DFT results

crystal & symmetry & method & remark & result \\
\hline
SrAu2O4 & I41/a, tetragonal & r²SCAN shifted to the HSE06 gap & - & long-wavelength refractive index 2.33; electronic contribution to the dielectric constant 5.42; optical constant n at 589 nm 2.43; optical anisotropy Δn in the long-wavelength limit 0.212; Δn(589 nm) 0.245; Abbe number (νd) 17 \\
Ge7F16 & Cc, monoclinic & r²SCAN+rVV10 and r²SCAN & signs depend on the cell's orientation & piezoelectric stress coefficient e11 -0.40 C/m2; piezoelectric stress coefficient e12 -0.20 C/m2; piezoelectric stress coefficient e13 -0.89 C/m2; piezoelectric stress coefficient e15 0.05 C/m2; piezoelectric stress coefficient e24 0.14 C/m2; piezoelectric stress coefficient e26 -0.01 C/m2 \\